We ran PBE on La₃Y₂NiPb₃ [P6₃/mcm] and found that its cell volume V (Z = 2) is 544.3 Å³.

When MnGe [P6/mmm] is calculated with r2SCAN, the cell volume V is 91.18 Å³ and the number of formula units Z is 3.

We ran SevenNet-0 (machine-learned potential) on PdCo₂Si₆ [P-3m1] and found that its unit-cell volume is 125.4 Å³ and its number of atoms in the cell is 9.

When Sm₂Rh₂In [P4/mbm] is calculated with r2SCAN, the unit cell volume is 219.1 Å³ and the number of formula units Z is 2.

We ran PET-OMat-S (machine-learned potential) on MgHg2ZnTe4 [P3m1] and found that its volume of the unit cell is 275.7 Å³, its number of formula units Z is 1 and its volume per atom is 34.46 Å³.

When BeMgSnSiP4 [I-4] is calculated with PET-MAD-S 1.6 (machine-learned potential), the volume of the conventional unit cell is 329.8 Å³ and the number of atoms in the cell is 16.

When Zn₂CuGaSe₄ [Fmm2] is calculated with r2SCAN, the unit cell volume is 713.2 Å³ and the number of formula units Z is 4.

We ran r2SCAN on K₂LiSb [F-43m] and found that its unit-cell volume is 484.8 Å³ and its number of atoms in the cell is 16.

We ran r2SCAN on α-quartz silicon(IV) oxide and found that its volume of the conventional unit cell is 113.6 Å³ and its number of formula units Z is 3.

We ran r2SCAN on HgAl₂O(BO₃)₂ [R32] and found that its cell volume V (hexagonal axes, Z = 3) is 471.6 Å³ and its volume per atom is 13.10 Å³.

When LuTi2Mn3 [P4/mmm] is calculated with MACE-MPA-0 (machine-learned potential), the unit-cell volume is 92.17 Å³, the number of atoms in the cell is 6 and the volume per atom is 15.36 Å³.

We ran r2SCAN on BaAg₅Al₂ [Immm] and found that its volume of the conventional unit cell is 346.6 Å³ and its number of formula units Z is 2.

When PdIr2Si2 [P-3m1] is calculated with TM, the volume of the unit cell (5 atoms) is 71.23 Å³.

When InWN₃ [P2₁/m] is calculated with PET-MAD-S 1.6 (machine-learned potential), the conventional cell volume (10 atoms) is 151.9 Å³.

When CrFe₄Pt [F-43m] is calculated with rVV10 (remark: doubtful), the unit cell volume (24 atoms) is 301.9 Å³.

When LaNiGa [Pnma] is calculated with r2SCAN, the cell volume (12 atoms) is 235.0 Å³ and the volume per atom is 19.58 Å³.

We ran PBEsol on KSrHgAs [F-43m] and found that its unit cell volume (16 atoms) is 457.2 Å³.

We ran revPBE on Au₉Cd₃SnPb₂ [R3] and found that its unit cell volume (hexagonal axes, 45 atoms) is 1057 Å³ and its volume per atom is 23.49 Å³.

We ran PBE on K3Re2OBr10 [I4/mmm] and found that its unit-cell volume (32 atoms) is 1043 Å³.

When Fe₄CuAl₅ [P4/mmm] is calculated with PBEsol, the volume of the unit cell is 117.6 Å³ and the number of atoms in the cell is 10.

We ran r2SCAN+D3(BJ) on ZnGa₂SiO₆ [P-3m1] and found that its unit-cell volume (10 atoms) is 105.5 Å³.

When RbKZnSe [F-43m] is calculated with HSE06, the cell volume V (Z = 4) is 537.2 Å³.

When Hf₁₂TiN₇ [R-3] is calculated with r2SCAN, the unit cell volume (hexagonal axes, Z = 3) is 890.4 Å³.

When TaMo₃ [Pm-3n] is calculated with revPBE, the unit cell volume is 134.7 Å³ and the number of atoms in the cell is 8.

We ran OFR2 on SrMg6Zn4 [P-6m2] and found that its unit cell volume is 226.5 Å³, its number of formula units Z is 1 and its volume per atom is 20.59 Å³.

When SrCaAl₂O₅ [Cm] is calculated with MACE-MPA-0 (machine-learned potential), the volume of the unit cell (36 atoms) is 442.3 Å³ and the volume per atom is 12.29 Å³.

We ran r2SCAN on scheelite-type NaErW₂O₈ [I-4] and found that its cell volume is 296.9 Å³, its number of formula units Z is 2 and its volume per atom is 12.37 Å³.

When Pt8Al [I4/mmm] is calculated with r2SCAN, the unit-cell volume (Z = 2) is 270.5 Å³ and the volume per atom is 15.03 Å³.

When Sc7Ru2Te2 [Imm2] is calculated with r2SCAN+rVV10, the unit-cell volume is 478.3 Å³, the number of formula units Z is 2 and the volume per atom is 21.74 Å³.

When Ti₃MoMn₄ [Im-3m] is calculated with r2SCAN, the unit cell volume is 209.6 Å³ and the number of atoms in the cell is 16.

We ran r2SCAN on Hf₆Zn₇ [R-3m] and found that its cell volume (hexagonal axes, 39 atoms) is 671.2 Å³.

We ran PET-OMAD-S (machine-learned potential) on TlPS₃ [Immm] and found that its cell volume V is 475.0 Å³ and its number of formula units Z is 4.